First-principles data

According to r2SCAN meta-GGA, Zr3Ag2Ga4 (C2/m, #12) has a reflectance (λ = 450 nm) of 45 %, a reflectance (λ = 550 nm) of 48 %, a reflectance (λ = 633 nm) of 51 % and a reflectance (λ = 650 nm) of 52 %.
According to r2SCAN meta-GGA, C49-TiSi2 on a Si(111) substrate, with Mo segregation has an interfacial energy of 1.04 J/m2.
According to SCAN, Hf5AlC2 (P-6m2, #187) (remark: doubtful: it includes the strain energy of another functional's geometry) has a formation enthalpy of -0.7 eV atom⁻¹.
According to HSE06 with spin–orbit coupling, mobile electrons in KH2PO4 (P-1, #2) has a thermoelectric power (TEP) at 600 K with doping of 1e+18 per cubic centimetre of -499 μV/K, a thermoelectric power (TEP) at 600 K with doping of 1e+19 per cubic centimetre of -303 μV/K and a thermoelectric power (TEP) at 600 K with doping of 1e+20 per cubic centimetre of -128 μV/K.
According to r2SCAN+U, Na2Li3FeO4 (Pnnm, #58) has an elastic shear modulus of 47.1 GPa, a Young's modulus of 117 GPa, a Poisson's coefficient ν of 0.24, a volumetric mass density of 2.90 g/cm3, a bulk modulus of elasticity of 74.5 GPa and an A^U of 0.18.
At the HSE06 with spin–orbit coupling level, mobile electrons in Pb2(BO3)Br (P321, #150) shows a thermoelectric power (TEP) at 300 K with doping of 1e+18 per cubic centimetre of -596 μV/K, a thermoelectric power (TEP) at 300 K with doping of 1e+19 per cubic centimetre of -399 μV/K, a thermoelectric power (TEP) at 300 K with doping of 1e+20 per cubic centimetre of -212 μV/K and a thermoelectric power (TEP) at 300 K with doping of 1e+21 per cubic centimetre of -73 μV/K.
At the r2SCAN+rVV10 and r2SCAN level, cinnabar-type HgSe shows a highest longitudinal piezoelectric constant e of 0.35 C/m², a highest longitudinal piezoelectric charge constant d of 29.0 pC/N, a largest shear piezoelectric strain coefficient of 68.3 pC/N, a magnitude of the piezoelectric charge constant under hydrostatic pressure of 0.0 pC/N, a max. longitudinal piezo voltage constant g of 130 mV m/N and a maximum thickness-mode electromechanical coupling coefficient k_t² of 1.6 %.
At the r2SCAN meta-GGA level, ScHf3Si4 (Pm, #6) shows a density of states at the Fermi energy of 0.41 per eV per atom.
At the r2SCAN+rVV10 level, C10H14O4Pt (P-1, #2) shows a distance from C to its farthest first-shell neighbor of 1.497 Å.
According to r2SCAN with HSE06's shift, amorphous In83Si9Al8 oxide (remark: a learned potential made the glass) has a refractive index at a wavelength of 633 nm of 2.041.
According to r2SCAN meta-GGA, MgZrIrIn (F-43m, #216) has a largest squared electromechanical coupling factor for thickness-shear vibration of 1.6 %, a maximum e31,f of 0.70 C/m² and a maximum piezoelectric energy-harvesting figure of merit (FOM) of 1.6 GPa.
At the r2SCAN meta-GGA level, InGaHfF6 (C2) shows a Ga quadrupolar coupling magnitude of 17.9 MHz, a highest Ga NQR frequency of 10.1 MHz, a main component Vzz of the EFG tensor at Hf of 13.4 ×10²¹ V/m², an EFG asymmetry parameter η at the Hf site of 0.03, a Hf quadrupolar coupling magnitude of 1094 MHz and a highest Hf NQR frequency of 234 MHz.
At the r2SCAN with spin–orbit coupling level, mobile electrons in CuAlSnSe4 (I-4, #82) (remark: The undoped crystal's own electrons and holes change the coefficient by 10 μV/K or more up to 10¹⁸ per cm³ at 900 K, and the second set's often at heavier doping and lower temperature too. Those values hang on the gap, and on giving electrons and holes the same relaxation time. r2SCAN usually makes a gap too narrow. HSE06 gives these bands a gap of 1.52 eV) shows a thermoelectric power (TEP) at 600 K with doping of 1e+18 per cubic centimetre of -434 μV/K, a thermoelectric power (TEP) at 600 K with doping of 1e+19 per cubic centimetre of -257 μV/K, a thermoelectric power (TEP) at 600 K with doping of 1e+20 per cubic centimetre of -157 μV/K and a thermoelectric power (TEP) at 600 K with doping of 1e+21 per cubic centimetre of -75 μV/K.
According to r2SCAN+rVV10, FrZnSbTe3 (Cmcm, #63) has a CIE 1976 lightness of 72, a CIELAB red-green coordinate a* of -4, a CIELAB b* of 5 and a C* value in CIELAB color space of 7.
At the r2SCAN meta-GGA level, Fr5CuO2Te (P4/mmm) (-2% biaxial strain in the (110) plane) shows a minimum optical phonon frequency ω_min at the Γ point (imaginary modes negative) of 25.71 1/cm.
According to LAK, Y3Ga5O12 (Ia-3d, #230) has an effective isotropic shear modulus μ of 92.6 GPa, a Young's modulus (isotropic average) of 235 GPa, a Poisson coefficient ν in the isotropic approximation of 0.269, a single-crystal elastic constant C11 of 284 GPa, a single-crystal elastic constant C12 of 113 GPa and a single-crystal elastic constant C13 of 113 GPa. As measured, it has a shear modulus of 92 GPa (garnet, single crystal, average from measured elastic constants, Brillouin scattering), a Young's modulus of 235 GPa (garnet, single crystal, average from measured elastic constants, Brillouin scattering), a Poisson's ratio of 0.28 (garnet, single crystal, average from measured elastic constants, Brillouin scattering), a C11 of 290.3 GPa (garnet, single crystal, 300 K) and a C12 of 116 GPa (single crystal).